1. alpha-quartz SiO2, Hf-for-Si substitution neighboring a C-for-O substitution (Hf(Si)–C(O)): HSE06 (remark: C_O–Hf_Si(-2) has rearranged away from the named sites; shallow levels aren't counted) lowest stable charge state -2 e
2. AgNi2SnTe2 (silver nickel tin telluride) (P63/mmc): r2SCAN mass per unit volume 8.19 g/cc, cohesive energy (E_coh) 3.49 eV per atom, DOS(EF) 0.379 per eV per atom
3. Ta4SiC2Sb (P-6m2): PBEsol density of states within about 0.2 eV of the Fermi energy 0.492 states/eV per atom, Voigt–Reuss–Hill shear modulus 91.64 GPa, isotropic Young's modulus in the Voigt–Reuss–Hill (VRH) scheme 241.0 GPa, elastic stiffness coefficient c11 296.9 GPa, elastic stiffness coefficient c12 150.2 GPa, elastic stiffness coefficient c13 188.4 GPa
4. BaAgP (barium silver phosphide) (P63/mmc): AMSET without the carriers' screening of phonons (r²SCAN's bands fitted to HSE06's, with spin-orbit coupling) fraction of electron scattering due to polar phonons in the pure crystal at 600 K 97 %, AMSET n-type PF_best/PF_worst at 600 K and the optimal doping for the best axis 26.9, maximum n-type power factor along the best axis at 600 K (AMSET) 23.8 μW/(cm K²), electron conductivity σn at 600 K (10¹⁹ electrons/cm³, AMSET) 30 S/cm, μn from AMSET at 600 K and 10¹⁹ electrons/cm³ 19 cm²/(V s)